Calculated properties

Within r2SCAN+rVV10, Rb2Na2P2Se6 (space group C2/m, monoclinic) is found to have a conduction-band effective mass along b of 0.61 m₀, a me* at 3° from the (100) plane normal of 0.62 m₀ and an effective mass of electrons at an angle of 3° to the crystallographic c axis of 2.5 m₀.

Within PBEsol+DMFT, CaRh3Sn2 (space group P6mm, hexagonal) is found to have a largest persistent d-electron local moment in the paramagnet of 0.033 Bohr magnetons, a max. d-shell μ_inst of 1.101 Bohr magnetons and a quasiparticle mass renormalisation of 1.098.

Within r²SCAN, La4Bi2O9 (space group P1, triclinic) is found to have a distance to the convex hull of 96 meV/atom, a cohesive energy of the solid of 5.88 eV/atom, a mass density of 6.22 g/cm³ and a ΔHf (incl. SOC) of -2.769 eV/atom.

Li2Ag3PuO6 (space group C2/m, monoclinic) (at 300 K) was studied in r²SCAN, where its phonon frequency below which 50% of the heat is carried equals 45 cm-1 and its phonon frequency below which 90% of the heat is carried equals 134 cm-1.

Within HSE, CsY3Cu2Te6 (space group C2/m, monoclinic) is found to have a computed minimum direct band gap of 1.38 eV, a mass density of 5.38 g/cm³ and an energy above the lowest-energy combination of other phases of 0 meV/atom.

Ruddlesden-Popper Sr4Ru3O10 (space group I4/mmm, tetragonal) was studied in r²SCAN, where its distance between the nearest ruthenium and oxygen atoms equals 1.96 angstrom and its distance between the nearest strontium and oxygen atoms equals 2.44 angstrom.

Na2AgP2O7 (space group C2/c, monoclinic) was studied in r²SCAN, where its maximum spin moment within an atomic sphere equals 0.47 Bohr magnetons, its mean spin splitting ⟨ΔEs⟩ of the filled bands (topmost 1 eV) equals 0.016 eV, its average spin splitting in the lowest 1 eV of unoccupied states equals 0.011 eV and its energy by which the best altermagnetic configuration is favored over the best non-altermagnetic one equals -0.1 meV per magnetic atom.

Within HSE, amorphous S0.504Se0.196As0.19Ge0.11 (remark: a learned potential made the glass) is found to have a computed electronic gap not counting tail states of 2.789 eV.